Calculated properties

* Ag2In2TiTe4 (space group P42/mcm): r2SCAN+rVV10 unit cell volume 563.4 Å³, number of formula units Z 2